| Formula | Symmetry | Method | Result |
|---|---|---|---|
| layered Na₂Fe(PO₄)F | - | r2SCAN+U | electron density of states mass 1.8 m_e; effective density of conduction states at 300 K 5.8e+19 per cm³; distance to the next conduction band of its spin 0.00 eV; distance to the conduction bottom of the other spin 0.15 eV; hole mass 20 m_e; hole density of states mass 10 m_e |
| double perovskite Cs₂NaErCl₆ | - | r2SCAN+rVV10 | electron density of states mass 3.4 m_e; effective density of conduction states at 300 K 1.5e+20 per cm³; distance to the next conduction band 0.00 eV; hole mass 2.4 m_e; hole density of states mass 8.8 m_e; effective density of valence states at 300 K 6.5e+20 per cm³ |
| RaIrF₆ | R3̄m | r2SCAN | electron density of states mass 9.2 m_e; effective density of conduction states at 300 K 7e+20 per cm³; distance to the next conduction band of its spin 2.76 eV; distance to the conduction bottom of the other spin 2.52 eV; hole mass 14 m_e; hole density of states mass 8.5 m_e |
| Rb₂VCl₅ | Fmm2 | r2SCAN+U+rVV10 | electron density of states mass 22 m_e; effective density of conduction states at 300 K 2.6e+21 per cm³; distance to the next conduction band of its spin 0.42 eV; hole mass 11 m_e; hole density of states mass 8.1 m_e; effective density of valence states at 300 K 5.8e+20 per cm³ |
| CsTaH₂Cl₈ | P1̄ | r2SCAN+rVV10 | electron density of states mass 4.8 m_e; effective density of conduction states at 300 K 2.6e+20 per cm³; distance to the next conduction band 0.09 eV; hole mass 5.6 m_e; hole density of states mass 6.9 m_e; effective density of valence states at 300 K 4.6e+20 per cm³ |
| NaPdZr₂F₁₁ | C2/m | r2SCAN | electron density of states mass 22 m_e; effective density of conduction states at 300 K 2.6e+21 per cm³; distance to the next conduction band of its spin 0.03 eV; hole density of states mass 20 m_e; effective density of valence states at 300 K 2.3e+21 per cm³; distance to the next valence band of its spin 0.06 eV |
| SrFe2O4 | P21/c | r2SCAN+U | electron density of states mass 22 m_e; effective density of conduction states at 300 K 2.6e+21 per cm³; distance to the next conduction band of its spin 0.00 eV; hole mass 12 m_e; hole density of states mass 8.2 m_e; effective density of valence states at 300 K 5.9e+20 per cm³ |
| CeMo₃(BO₃)₄ | R32 | r2SCAN+U | electron density of states mass 29 m_e; effective density of conduction states at 300 K 3.9e+21 per cm³; distance to the next conduction band of its spin 0.01 eV; hole density of states mass 27 m_e; effective density of valence states at 300 K 3.5e+21 per cm³; distance to the next valence band of its spin 0.78 eV |
| Sr₂AmO₄ | Pbam | r2SCAN | electron density of states mass 6.7 m_e; effective density of conduction states at 300 K 4.3e+20 per cm³; distance to the next conduction band of its spin 0.00 eV; hole mass 5.7 m_e; hole density of states mass 9.2 m_e; effective density of valence states at 300 K 7e+20 per cm³ |
| CoSbAsO6 | P-31c | r2SCAN+U | electron density of states mass 0.32 m_e; effective density of conduction states at 300 K 4.6e+18 per cm³; distance to the next conduction band of its spin 1.13 eV; hole mass 6.8 m_e; hole density of states mass 11 m_e; effective density of valence states at 300 K 9.1e+20 per cm³ |
| C₁₂H₁₃NO₃RuSi | P1̄ | r2SCAN+rVV10 | electron density of states mass 7.5 m_e; effective density of conduction states at 300 K 5.2e+20 per cm³; distance to the next conduction band 0.06 eV; hole mass 13 m_e; hole density of states mass 8.5 m_e; effective density of valence states at 300 K 6.2e+20 per cm³ |
| Cu2In2SiS6 | Cc | r2SCAN | electron density of states mass 0.23 m_e; effective density of conduction states at 300 K 2.7e+18 per cm³; distance to the next conduction band 0.75 eV; hole mass 2.0 m_e; hole density of states mass 2.1 m_e; effective density of valence states at 300 K 7.6e+19 per cm³ |
| BaUNbO₆ | P3̄1c | r2SCAN+U | electron density of states mass 9.0 m_e; effective density of conduction states at 300 K 6.8e+20 per cm³; distance to the next conduction band of its spin 0.00 eV; distance to the conduction bottom of the other spin 0.26 eV; hole density of states mass 25 m_e; effective density of valence states at 300 K 3.1e+21 per cm³ |
| Na₂AgPaCl₈ | P2/m | r2SCAN+rVV10 | electron density of states mass 28 m_e; effective density of conduction states at 300 K 3.7e+21 per cm³; distance to the next conduction band 0.19 eV; hole mass 2.2 m_e; hole density of states mass 3.9 m_e; effective density of valence states at 300 K 1.9e+20 per cm³ |
| K₂Dy₄Cu₄S₉ | C2/m | r2SCAN | electron density of states mass 1.2 m_e; effective density of conduction states at 300 K 3.4e+19 per cm³; distance to the next conduction band 0.70 eV; hole mass 1.1 m_e; hole density of states mass 1.3 m_e; effective density of valence states at 300 K 3.7e+19 per cm³ |
| Mg2V3O8 | C2/m | r2SCAN+U | electron density of states mass 4.0 m_e; effective density of conduction states at 300 K 2e+20 per cm³; distance to the next conduction band of its spin 0.37 eV; hole mass 4.2 m_e; hole density of states mass 4.8 m_e; effective density of valence states at 300 K 2.6e+20 per cm³ |